Simulation summary

PET-MAD-S 1.6 (machine-learned potential) gives In4PAs3 in Cm a unit cell volume of 443.4 Å³ and a number of formula units Z of 2.